When CsZn4Sb3 (space group P4/mmm, tetragonal) is calculated with r2SCAN, the volume of the unit cell (Z = 1) is 224.0 Å³. When LiBr·H2O (space group Pmma, orthorhombic) is calculated with r²SCAN+rVV10, the volume of the unit cell (10 atoms) is 124.7 Å³ and the volume per atom is 12.47 Å³.